Computed values

According to DFT-r2SCAN, rhombohedral ZrV6Sn4 in R-3m has an energy above hull (E_hull) of 39 meV atom⁻¹, an E_coh of 4.46 eV per atom, a DOS at the Fermi level of 0.44 per eV per atom, a band value of the electronic specific heat coefficient of 11.6 mJ/(mol K²), a D_calc of 7.57 g/cc and a formation enthalpy with spin-orbit coupling of -0.211 eV per atom.
At the DFT-r2SCAN level, hexagonal BaSr2Zn6 in P6/mmm shows an energy above hull (E_hull) of 13 meV atom⁻¹, an E_coh of 1.83 eV per atom, a DOS at the Fermi level of 0.74 per eV per atom, a band value of the electronic specific heat coefficient of 15.66 mJ/(mol K²) and a D_calc of 4.97 g/cc.
According to DFT-r2SCAN, Rh5Be6Zn in Immm has an energy above hull (E_hull) of 0.0 meV atom⁻¹, an E_coh of 4.94 eV per atom, a DOS at the Fermi level of 0.23 per eV per atom, a band value of the electronic specific heat coefficient of 6.5 mJ/(mol K²) and a D_calc of 8.31 g/cc.
According to DFT-r2SCAN, tetragonal Pt4Si in P4/nmm has an energy above hull (E_hull) of 4 meV atom⁻¹, an E_coh of 5.96 eV per atom, a DOS at the Fermi level of 0.45 per eV per atom, a band value of the electronic specific heat coefficient of 5.30 mJ/(mol K²), a D_calc of 17.45 g/cc and a formation enthalpy with spin-orbit coupling of -0.453 eV per atom.
At the r2SCAN+U+rVV10 level, Rb2TlCu2Cl6 in P-1 shows an energy above hull (E_hull) of 53 meV atom⁻¹, a DOS at the Fermi level of 0.23 per eV per atom, a band value of the electronic specific heat coefficient of 5.9 mJ/(mol K²), a D_calc of 3.89 g/cc and a formation enthalpy with spin-orbit coupling of -1.318 eV per atom.
According to DFT-r2SCAN, tetragonal La2EuSi2 in P4/mbm has an energy above hull (E_hull) of 0.0 meV atom⁻¹, an E_coh of 4.58 eV per atom, a DOS at the Fermi level of 0.68 per eV per atom, a band value of the electronic specific heat coefficient of 8.05 mJ/(mol K²) and a D_calc of 5.72 g/cc.
According to DFT-r2SCAN, tetragonal LaPd2AlSn in P4/nmm has an energy above hull (E_hull) of 95 meV atom⁻¹, an E_coh of 4.66 eV per atom, a DOS at the Fermi level of 0.59 per eV per atom, a band value of the electronic specific heat coefficient of 6.90 mJ/(mol K²), a D_calc of 7.80 g/cc and a formation enthalpy with spin-orbit coupling of -0.865 eV per atom.
At the DFT-r2SCAN level, orthorhombic Sc3Ag2Zn9 in Immm shows an energy above hull (E_hull) of 34 meV atom⁻¹, an E_coh of 2.49 eV per atom, a DOS at the Fermi level of 0.48 per eV per atom, a band value of the electronic specific heat coefficient of 15.8 mJ/(mol K²) and a D_calc of 6.73 g/cc.
According to DFT-r2SCAN, BaIrO3 in P63/mmc has an energy above hull (E_hull) of 11 meV atom⁻¹, an E_coh of 5.35 eV per atom, a DOS at the Fermi level of 0.47 per eV per atom, a band value of the electronic specific heat coefficient of 5.60 mJ/(mol K²), a D_calc of 8.58 g/cc and a formation enthalpy with spin-orbit coupling of -1.834 eV per atom. In experiments on BaIrO3 (3C), the Sommerfeld coefficient is 6.85 mJ/(mol K²) (low-temperature specific heat). In experiments on BaIrO3 (9R, C2/m), the density is 8.84 g/cm³ (crystallographic density).
At the DFT-r2SCAN level, tetragonal MgZr2TiC in P4/mmm shows an energy above hull (E_hull) of 68 meV atom⁻¹, an E_coh of 5.47 eV per atom, a DOS at the Fermi level of 0.29 per eV per atom, a band value of the electronic specific heat coefficient of 3.45 mJ/(mol K²) and a D_calc of 4.91 g/cc.
At the DFT-r2SCAN level, cubic Rh12GaB6 in Im-3 shows an energy above hull (E_hull) of 33 meV atom⁻¹, an E_coh of 5.88 eV per atom, a DOS at the Fermi level of 0.66 per eV per atom, a band value of the electronic specific heat coefficient of 29.4 mJ/(mol K²) and a D_calc of 10.44 g/cc.
According to DFT-r2SCAN, tetragonal MgPtAuZn in I-4m2 has an energy above hull (E_hull) of 50 meV atom⁻¹, an E_coh of 3.64 eV per atom, a DOS at the Fermi level of 0.38 per eV per atom, a band value of the electronic specific heat coefficient of 3.60 mJ/(mol K²), a D_calc of 12.92 g/cc and a formation enthalpy with spin-orbit coupling of -0.561 eV per atom.
At the DFT-r2SCAN level, cubic TiFeRuRh in F-43m shows an energy above hull (E_hull) of 32 meV atom⁻¹, an E_coh of 5.78 eV per atom, a DOS at the Fermi level of 0.24 per eV per atom, a band value of the electronic specific heat coefficient of 2.28 mJ/(mol K²) and a D_calc of 9.19 g/cc.
At the DFT-r2SCAN level, cubic MgZn4Ga in F-43m shows an energy above hull (E_hull) of 87 meV atom⁻¹, an E_coh of 1.74 eV per atom, a DOS at the Fermi level of 0.29 per eV per atom, a band value of the electronic specific heat coefficient of 4.02 mJ/(mol K²) and a D_calc of 6.11 g/cc.
According to r2SCAN+rVV10, Sr2SnSb4 in P-4m2 has an energy above hull (E_hull) of 63 meV atom⁻¹, an E_coh of 3.29 eV per atom, a DOS at the Fermi level of 0.22 per eV per atom, a band value of the electronic specific heat coefficient of 3.64 mJ/(mol K²), a D_calc of 5.72 g/cc and a formation enthalpy with spin-orbit coupling of -0.649 eV per atom.
At the DFT-r2SCAN level, monoclinic Fe2RhPt6 in C2/m shows an energy above hull (E_hull) of 45 meV atom⁻¹, an E_coh of 5.65 eV per atom, a DOS at the Fermi level of 0.81 per eV per atom, a band value of the electronic specific heat coefficient of 17.19 mJ/(mol K²), a D_calc of 17.47 g/cc and a formation enthalpy with spin-orbit coupling of -0.208 eV per atom.
At the r2SCAN+rVV10 level, Y8SbP3Te4 in R-3m shows an energy above hull (E_hull) of 29 meV atom⁻¹, an E_coh of 5.37 eV per atom, a DOS at the Fermi level of 0.35 per eV per atom, a band value of the electronic specific heat coefficient of 13.0 mJ/(mol K²), a D_calc of 5.60 g/cc and a formation enthalpy with spin-orbit coupling of -1.727 eV per atom.
According to DFT-r2SCAN, Yb2Co3Ga9 in Cmcm has an energy above hull (E_hull) of 5 meV atom⁻¹, an E_coh of 3.53 eV per atom, a DOS at the Fermi level of 0.64 per eV per atom, a band value of the electronic specific heat coefficient of 21.3 mJ/(mol K²), a D_calc of 8.91 g/cc and a formation enthalpy with spin-orbit coupling of -0.410 eV per atom.
At the DFT-r2SCAN level, YMn4Si2 in Cmmm shows an energy above hull (E_hull) of 52 meV atom⁻¹, an E_coh of 4.20 eV per atom, a DOS at the Fermi level of 0.33 per eV per atom, a band value of the electronic specific heat coefficient of 5.39 mJ/(mol K²) and a D_calc of 5.56 g/cc.
According to DFT-r2SCAN, tetragonal Hf2TaNi9 in P4/mmm has an energy above hull (E_hull) of 85 meV atom⁻¹, an E_coh of 5.58 eV per atom, a DOS at the Fermi level of 0.87 per eV per atom, a band value of the electronic specific heat coefficient of 24.7 mJ/(mol K²), a D_calc of 11.83 g/cc and a formation enthalpy with spin-orbit coupling of -0.372 eV per atom.
According to r2SCAN+rVV10, monoclinic NiCo3Te8 in C2/m has an energy above hull (E_hull) of 8 meV atom⁻¹, an E_coh of 3.53 eV per atom, a DOS at the Fermi level of 0.39 per eV per atom, a band value of the electronic specific heat coefficient of 10.9 mJ/(mol K²), a D_calc of 7.69 g/cc and a formation enthalpy with spin-orbit coupling of -0.201 eV per atom.
At the DFT-r2SCAN level, tetragonal Sc4HfPd5 in P4/mmm shows an energy above hull (E_hull) of 19 meV atom⁻¹, an E_coh of 5.14 eV per atom, a DOS at the Fermi level of 0.72 per eV per atom, a band value of the electronic specific heat coefficient of 17.0 mJ/(mol K²), a D_calc of 8.21 g/cc and a formation enthalpy with spin-orbit coupling of -0.843 eV per atom.
At the DFT-r2SCAN level, Zr5Zn in P4/mmm shows an energy above hull (E_hull) of 44 meV atom⁻¹, an E_coh of 5.05 eV per atom, a DOS at the Fermi level of 1.32 per eV per atom, a band value of the electronic specific heat coefficient of 18.72 mJ/(mol K²) and a D_calc of 6.62 g/cc.
According to DFT-r2SCAN, La3PtAu2 in Immm has an energy above hull (E_hull) of 67 meV atom⁻¹, an E_coh of 5.01 eV per atom, a DOS at the Fermi level of 0.61 per eV per atom, a band value of the electronic specific heat coefficient of 8.70 mJ/(mol K²), a D_calc of 9.57 g/cc and a formation enthalpy with spin-orbit coupling of -0.957 eV per atom.
At the DFT-r2SCAN level, NiIr4In5 in P4/mmm shows an energy above hull (E_hull) of 77 meV atom⁻¹, an E_coh of 4.65 eV per atom, a DOS at the Fermi level of 0.37 per eV per atom, a band value of the electronic specific heat coefficient of 8.6 mJ/(mol K²), a D_calc of 14.15 g/cc and a formation enthalpy with spin-orbit coupling of -0.120 eV per atom.
At the DFT-r2SCAN level, hexagonal Ti5CuSn3 in P63/mcm shows an energy above hull (E_hull) of 0.0 meV atom⁻¹, an E_coh of 4.50 eV per atom, a DOS at the Fermi level of 0.64 per eV per atom, a band value of the electronic specific heat coefficient of 13.50 mJ/(mol K²), a D_calc of 6.82 g/cc and a formation enthalpy with spin-orbit coupling of -0.382 eV per atom.
According to DFT-r2SCAN, Nb3VMo4 in Pmmm has an energy above hull (E_hull) of 25 meV atom⁻¹, an E_coh of 5.92 eV per atom, a DOS at the Fermi level of 0.58 per eV per atom, a band value of the electronic specific heat coefficient of 10.96 mJ/(mol K²) and a D_calc of 9.20 g/cc.
According to r2SCAN+rVV10, YSiBr in P-3m1 has an energy above hull (E_hull) of 6 meV atom⁻¹, an E_coh of 4.92 eV per atom, a DOS at the Fermi level of 0.22 per eV per atom, a band value of the electronic specific heat coefficient of 1.53 mJ/(mol K²) and a D_calc of 4.44 g/cc.
According to DFT-r2SCAN, tetragonal Mg12In3Bi in P4/mmm has an energy above hull (E_hull) of 21 meV atom⁻¹, an E_coh of 1.99 eV per atom, a DOS at the Fermi level of 0.43 per eV per atom, a band value of the electronic specific heat coefficient of 16.0 mJ/(mol K²), a D_calc of 3.88 g/cc and a formation enthalpy with spin-orbit coupling of -0.109 eV per atom.
According to DFT-r2SCAN, BaSr2CaRh in P4/mmm has an energy above hull (E_hull) of 61 meV atom⁻¹, an E_coh of 2.78 eV per atom, a DOS at the Fermi level of 0.55 per eV per atom, a band value of the electronic specific heat coefficient of 6.55 mJ/(mol K²) and a D_calc of 3.64 g/cc.
At the DFT-r2SCAN level, cubic TaMnRuIr in F-43m shows an energy above hull (E_hull) of 0.0 meV atom⁻¹, an E_coh of 6.71 eV per atom, a DOS at the Fermi level of 0.12 per eV per atom, a band value of the electronic specific heat coefficient of 1.12 mJ/(mol K²), a D_calc of 14.64 g/cc and a formation enthalpy with spin-orbit coupling of -0.562 eV per atom.
According to DFT-r2SCAN, tetragonal Pd7SnSb2As2 in I4/mmm has an energy above hull (E_hull) of 53 meV atom⁻¹, an E_coh of 3.96 eV per atom, a DOS at the Fermi level of 0.30 per eV per atom, a band value of the electronic specific heat coefficient of 8.4 mJ/(mol K²), a D_calc of 8.99 g/cc and a formation enthalpy with spin-orbit coupling of -0.388 eV per atom.